Within r2SCAN, CuY3GeS7 (space group #173) is found to have a volume of 20.5 Å3/atom.
Within PBEsol, Sc2S (space group P4/nmm) is found to have a volume of 20.0 Å3/atom.
Within r2SCAN, a (101) slab of Cu2YSi2 (space group #139) (outermost layer Cu, subsurface Si) is found to have a work function φ of 4.85 eV.
Within PBEsol, β-TaNO (space group #14) (-0.8% biaxial strain in the (010) plane) is found to have a static dielectric constant of 26.1.
Within r2SCAN+rVV10, rhombohedral perovskite-type LaAlO3(10−14) covered by NiAl(110) is found to have a metal–substrate distance of 2.10 Å.
Within r2SCAN, RhInSr3O6 (space group #167) is found to have a mean atoms-in-molecules (AIM) basin volume for Sr of 16.0 Å3, a mean atoms-in-molecules (AIM) basin volume for In of 13.3 Å3, a mean atoms-in-molecules (AIM) basin volume for Rh of 11.4 Å3 and a mean atoms-in-molecules (AIM) basin volume for O of 13.4 Å3.
A palladium atom occupying a niobium lattice site (Pd_Nb) in double perovskite strontium aluminum niobate (1 in 4) was studied in TM (remark: doubtful), where its cell spin magnetic moment equals 0.389 μB and its largest local spin magnetic moment μ_spin equals 0.087 μB.
Within HSE06, AgRuF6 (space group #148) (remark: doubtful: the cell may not be fully relaxed) is found to have a cell parameter a of 5.573 Å and a crystallographic density D_x of 3.930 g cm⁻³.
Within r2SCAN, Mo3HfN4 (space group #139) is found to have a volume of 10.5 Å3/atom.
Within r2SCAN, a (001) slab of Bi2P4O13 (space group #15) (outermost layer BiO, subsurface 2 O) is found to have a surface formation energy of 0.33 J/m^2.
InZn2La8 (space group #12) was studied in r2SCAN, where its formation enthalpy equals -0.25 eV atom⁻¹.
hexagonal SrNiO3 (space group P63/mmc) was studied in r2SCAN+U shifted to the HSE06 gap, where its RI at 589 nm (polarization ⊥ c) equals 2.46 and its refractive index n_c at 589 nm equals 2.76.
Within r2SCAN, Ga2ZnNi (space group #63) is found to have an electron occupation of the 4p subshell per gallium atom of 2.5 and a centre of gravity of the occupied Ga 4p states with respect to the Fermi energy of -4.26 eV.
Within r2SCANh, MgK2SiTeSe3 (space group Cm) (on the lattice of MgTl2SiTeSe3) is found to have a calculated band gap of 3.17 eV.
TiRhGa5 (space group P4/mmm) was studied in r2SCAN, where its volume equals 15.9 Å3/atom.
Sn4Ca5 (space group #62) was studied in r2SCAN, where its calculated band gap equals 0.00 eV.
An indium atom occupying a tin lattice site (In_Sn) in A15 SnMo3 (1 in 8) was studied in HSE06, where its average DOS within approximately ±0.4 eV of the Fermi level equals 0.454 states/eV per atom.
V4GeTe8 (space group F-43m) was studied in r2SCAN (remark: doubtful), where its min. optical phonon freq. at Γ (imag. as negative) equals -461.3 cm⁻¹.
A nitrogen atom occupying an oxygen lattice site (N_O) in alpha-alumina (space group #167) was studied in r2SCAN with HSE06 band edges (remark: further charges may be stable), where its spectral width of the emission at T = 300 K (e⁻ capture, initial q = 0) equals 0.83 eV.
Ru2CaGeSi (space group #107) was studied in r2SCAN (remark: metallic, and in good metals electrons carry most of the heat), where its κ_e (Wiedemann–Franz, 300 K) equals 32 W m-1 K-1, its K/G equals 1.83, its speed of longitudinal sound waves equals 5.60 km/s, its shear wave velocity equals 3.15 km/s, its Debye velocity equals 3.51 km/s, its Θ_D equals 403 K and its glass limit of κ_lat equals 0.99 W m-1 K-1.
Within r2SCAN+rVV10, amorphous Ta54Si10Te36 oxide (remark: a learned potential made the glass) is found to have a harmonic phonon specific heat at 100 K of 0.148 kJ/(kg K), a harmonic phonon specific heat at 150 K of 0.212 kJ/(kg K), a harmonic phonon specific heat at 200 K of 0.262 kJ/(kg K), a harmonic phonon specific heat at 250 K of 0.301 kJ/(kg K), a harmonic phonon specific heat at 300 K of 0.329 kJ/(kg K) and a harmonic phonon specific heat at 400 K of 0.368 kJ/(kg K).
Within r2SCAN+rVV10, Bi2OS2 (space group #12) is found to have a formation enthalpy of -0.73 eV atom⁻¹.
Within r2SCAN, BaPdAuGaSn (space group P4/nmm) is found to have an EFG V_zz (Ba) of 0.62 ×10²¹ V/m², a η_Q(Ba) of 0.00, a size of the Ba NMR quadrupolar coupling C_Q of 3.51 MHz, a highest Ba NQR frequency of 1.76 MHz, an EFG V_zz (Pd) of 10.5 ×10²¹ V/m² and a η_Q(Pd) of 0.00.
InHgKCl6 (space group #163) was studied in r2SCAN+rVV10, where its CBM effective mass equals 0.66 mₑ.